Computed values

When antisite S on the Zn sublattice (S<sub>Zn</sub>) in Al2 S4 Zn1 (space group Fd-3m, cubic) is calculated with HSE06, the transition level above valence band (+2/+1) is 0.60 eV, the transition level below conduction band (+2/+1) is 2.83 eV, the transition level above valence band (+1/0) is 0.68 eV, the transition level below conduction band (+1/0) is 2.75 eV, the transition level above valence band (0/-1) is 2.09 eV and the transition level below conduction band (0/-1) is 1.35 eV. When F6 Mn2 Ra1 (space group P-31m, trigonal) is calculated with r2SCAN+U, the nearest neighbours (Mn–F) is 2.12 Å and the nearest neighbours (Ra–F) is 2.71 Å.